{"formula": "In₂(TeO₃)₃", "sg": "P6₃/m, hexagonal", "xc": "HSE06", "formation energy [eV/atom]": -1.20}
{"formula": "MgTa₅Ru₆", "sg": "Immm, orthorhombic", "xc": "r²SCAN", "mean Bader charge (Mg) [e]": 1.60, "mean Bader charge (Ta) [e]": 1.22, "mean Bader charge (Ru) [e]": -1.28}
{"formula": "Cu3SbS4", "sg": "Pmn21", "case": "interstitial Sb", "xc": "r2SCAN with HSE06 band edges", "remark": "further charges may be stable", "unpaired electrons (charge +2)": 1, "unpaired electrons (charge +1)": 0.00}
{"formula": "germanium(IV) oxide (GeO₂)", "sg": "R32, rhombohedral", "xc": "r²SCAN", "energy above hull [meV/atom]": 118, "cohesive energy [eV/atom]": 4.89, "density [g/cm³]": 3.07, "measured": "GeO2 (phase not stated): cohesive energy 5.01 eV per atom (heats of formation), density 4.228 g/cm³ (given as specific gravity)"}
{"formula": "Ti₄C₂S", "sg": "Cmcm, orthorhombic", "xc": "r²SCAN", "nearest neighbours (Ti–C) [Å]": 2.10, "nearest neighbours (Ti–S) [Å]": 2.40}
{"formula": "amorphous Ta2O5", "case": "O vacancy, mean over sites", "xc": "HSE06", "remark": "this method missed its lab check; a learned potential made the glass", "vertical level above valence band (charge -2 to -1) [eV]": 3.73, "vertical level below conduction band (charge -2 to -1) [eV]": 1.15}
{"formula": "Ca6ZrS8", "sg": "Fm-3m", "xc": "r²SCAN", "shear modulus [GPa]": 37.5, "Young's modulus [GPa]": 91.5, "Poisson ratio": 0.22, "density [g/cm³]": 2.70, "hydrostatic bulk modulus [GPa]": 54.7, "universal anisotropy index": 0.18}
{"formula": "InAl2N3", "sg": "Cc", "case": "holes", "xc": "HSE06 + SOC", "highest power factor over relaxation time (300 K) [×10¹⁰ W/(m K² s)]": 17, "highest power factor over relaxation time (600 K) [×10¹⁰ W/(m K² s)]": 38, "highest power factor over relaxation time (900 K) [×10¹⁰ W/(m K² s)]": 52}
{"formula": "NbMo₅", "sg": "C2/m, monoclinic", "case": "(010) face, 8.9 Å thick film", "xc": "BEEF-vdW", "remark": "doubtful: it includes the strain energy of another functional's geometry", "surface energy [J/m2]": 2.84}
{"formula": "Li4MnAlO6", "sg": "C2", "xc": "r2SCAN+U", "theoretical band gap [eV]": 0.00}
{"formula": "C15 MgCu₂", "case": "(111) face, top layer a half-occupied layer of Cu, then Mg", "xc": "r²SCAN", "tensile surface stress averaged over directions [N/m]": 1.2}
{"formula": "CaSi₆N₈", "sg": "Imm2, orthorhombic", "xc": "r²SCAN", "field gradient Vzz (Ca) [×10²¹ V/m²]": 4.37, "field gradient's asymmetry (Ca)": 0.08, "quadrupole coupling size (Ca) [MHz]": 4.32, "highest NQR line (Ca) [MHz]": 0.924}
{"formula": "ordered Mg₀.₅Cd₀.₂₅Zn₀.₂₅S", "sg": "I4̄2m, tetragonal", "case": "V(Mg), optimal growth conditions for forming the defect", "xc": "r2SCAN with HSE06 band edges", "formation energy with Fermi level in mid gap [eV]": 2.01}
{"formula": "inverse spinel magnesium ferrite", "sg": "Imma, orthorhombic", "case": "(110) face, top layer a half-occupied layer of Fe, then MgFeO₄, from the bulk band edges", "xc": "r2SCAN+U", "surface ionization energy [eV]": 5.60}
{"formula": "CuMnNbS₄", "sg": "Imma, orthorhombic", "xc": "r²SCAN", "elastic constant (C44) [GPa]": 40.8, "elastic constant (C55) [GPa]": 40.2, "elastic constant (C66) [GPa]": 20.9}
{"formula": "ScFe₆Sn₆", "sg": "P6/mmm, hexagonal", "xc": "r²SCAN", "electrons per atom (filled shells, Sc 3d)": 2.1, "band centre from the Fermi level (filled shells, Sc 3d) [eV]": -2.03, "electrons per atom (filled shells, Fe 3d)": 6.8, "band centre from the Fermi level (filled shells, Fe 3d) [eV]": -2.91, "electrons per atom (filled shells, Sn 5s)": 1.5, "band centre from the Fermi level (filled shells, Sn 5s) [eV]": -8.11}
{"formula": "Ga5AlP6", "sg": "Pmm2", "case": "neutral Al-on-P antisite (site 2 of 4), 24-atom cell", "xc": "SCAN+rVV10", "remark": "doubtful: the moment doesn't fit the electron count, so bands are partly filled on this k-mesh", "net spin moment of the cell [μB]": 0.778, "largest spin moment on one atom [μB]": 0.065}
{"formula": "Ba₁₀HgPtV₆O₂₄", "sg": "P6̄, hexagonal", "xc": "r2SCAN+U", "volume [Å³/atom]": 18.8}
{"formula": "Ti₂Co₈Zn₃InGa₂", "sg": "I4/mmm, tetragonal", "xc": "WC", "density of states within about 0.4 eV of the Fermi level [states/eV per atom]": 0.515}
{"formula": "CoGeS", "sg": "P2₁/c, monoclinic", "case": "hole carriers", "xc": "HSE06 + SOC", "highest power factor over relaxation time (300 K) [×10¹⁰ W/(m K² s)]": 13, "highest power factor over relaxation time (600 K) [×10¹⁰ W/(m K² s)]": 39, "highest power factor over relaxation time (900 K) [×10¹⁰ W/(m K² s)]": 63}
{"formula": "brannerite-type zinc metavanadate", "case": "Znᵢ", "xc": "r2SCAN with HSE06 band edges", "remark": "further charges may be stable", "emission width at 300 K (hole capture at charge +1) [eV]": 0.48}
{"formula": "HfCuSiAs", "sg": "P4/nmm, tetragonal", "xc": "r²SCAN", "colour CIELAB (L*)": 74, "colour CIELAB (a*)": -4, "colour CIELAB (b*)": 3, "colour CIELAB (C*)": 5}
{"formula": "Hf₂Ni₂Sn", "sg": "P4/mbm, tetragonal", "xc": "r²SCAN", "states at the Fermi level [per eV per atom]": 0.37}
{"formula": "Y₃Ag₂Al₇", "sg": "R3̄m, rhombohedral", "xc": "r²SCAN", "mean Bader basin volume (Y) [Å³]": 17.0, "mean Bader basin volume (Ag) [Å³]": 24.9, "mean Bader basin volume (Al) [Å³]": 18.8}